| Crystal | Symmetry | Method | Result |
|---|---|---|---|
| CaMg3Rh4 | P4/mmm | DFT-r2SCAN | shear modulus of elasticity 53.3 GPa; tensile modulus 137 GPa; Poisson's ratio 0.29; crystal density 6.85 g/cm³; inverse volume compressibility 108 GPa; Ranganathan–Ostoja-Starzewski anisotropy index 0.15 |
| MgHfB4 | Immm, no. 71 | DFT-r2SCAN | real part of the relative permittivity at 633 nm 3.6; imaginary dielectric function ε_2(633 nm) 14 |